First-principles data

At the r²SCAN+D4 level, Ti(CN2)2 in Pbcn, No. 60 shows a lowest optic-mode frequency ω_opt,min of 82 cm^-1, a highest Γ-point phonon frequency including LO–TO splitting of 2273 cm^-1, a total width of the hyperbolic bands of 519 cm^-1 and a frequency of the softest polar mode of 82 cm^-1. According to r²SCAN+rVV10, CsNaS in P4/nmm has a lowest optic-mode frequency ω_opt,min of 56 cm^-1, a highest Γ-point phonon frequency including LO–TO splitting of 270 cm^-1 and a vibrational frequency of sodium moving in phase with its own copies of 181 cm^-1. At the r²SCAN+rVV10 level, Cs2K8U5O20 in C2/m shows a lowest optic-mode frequency ω_opt,min of 30 cm^-1, a highest Γ-point phonon frequency including LO–TO splitting of 779 cm^-1 and a vibrational frequency of potassium moving in phase with its own copies of 124 cm^-1. At the r²SCAN+rVV10 level, ZrCl4 in P21/c, No. 14 shows a lowest optic-mode frequency ω_opt,min of 31 cm^-1 and a highest Γ-point phonon frequency including LO–TO splitting of 435 cm^-1. At the r²SCAN+rVV10 level, Sr2AgBiSe4 in Cmmm, No. 65 shows a lowest optic-mode frequency ω_opt,min of -37 cm^-1 and a highest Γ-point phonon frequency including LO–TO splitting of 201 cm^-1. According to r²SCAN+rVV10, CsCdBr3 in P63/mmc has a lowest optic-mode frequency ω_opt,min of 34 cm^-1, a highest Γ-point phonon frequency including LO–TO splitting of 187 cm^-1, a total width of the hyperbolic bands of 91 cm^-1 and a frequency of the softest polar mode of 34 cm^-1. According to r²SCAN+rVV10, TbBiTe3 in R-3m, No. 166 has a lowest optic-mode frequency ω_opt,min of 14 cm^-1 and a highest Γ-point phonon frequency including LO–TO splitting of 164 cm^-1. At the r²SCAN+rVV10 level, Bi2AuGeSe5 in P2/m, No. 10 shows a lowest optic-mode frequency ω_opt,min of 17 cm^-1 and a highest Γ-point phonon frequency including LO–TO splitting of 239 cm^-1. According to r²SCAN+rVV10, MoO3 in Cmcm, No. 63 has a lowest optic-mode frequency ω_opt,min of 94 cm^-1 and a highest Γ-point phonon frequency including LO–TO splitting of 1000 cm^-1. According to r²SCAN+rVV10, TlTaOI4 in C2 has a lowest optic-mode frequency ω_opt,min of 28 cm^-1 and a highest Γ-point phonon frequency including LO–TO splitting of 614 cm^-1. At the r²SCAN+rVV10 level, LiPb2InS4 in C2/m, No. 12 shows a lowest optic-mode frequency ω_opt,min of 52 cm^-1 and a highest Γ-point phonon frequency including LO–TO splitting of 291 cm^-1. According to r²SCAN+rVV10, PrTiO2N in P212121, No. 19 has a lowest optic-mode frequency ω_opt,min of 89 cm^-1, a highest Γ-point phonon frequency including LO–TO splitting of 908 cm^-1, a total width of the hyperbolic bands of 466 cm^-1 and a frequency of the softest polar mode of 109 cm^-1.